La2NiVO6 (R-3) | PBEsol+SOC | total magnetic moment 1.00 μB per formula unit
TcCl2F2 (I-42m) | r²SCAN | total magnetic moment 0.00 μB per formula unit
Ga2AlPSe3 (Cm) | r2SCAN+rVV10 | total magnetic moment 0.00 μB per formula unit
TaV2MoO6 (R3) | optB88-vdW+U (remark: doubtful: the run may have ended in a false, metastable or unconverged electronic or spin state; other calculations of this phase find no net moment) | total magnetic moment 4.78 μB per formula unit
HfSnO4 (C2/c) | r²SCAN | total magnetic moment 0.00 μB per formula unit
Cu2FeGa3O8 (C2/m) | r2SCAN+U | total magnetic moment 0.00 μB per formula unit
iron tetrafluoride (P4_2/mnm) | r2SCAN+U+rVV10 | total magnetic moment 0.00 μB per formula unit
Y6C2N (C2/m) | r2SCAN+D4 | total magnetic moment 0.96 μB per formula unit